First-principles data

CaAuSb in P6₃mc by r²SCAN -> unit cell volume 150.8 Å³, number of formula units Z 2, volume per atom 25.14 Å³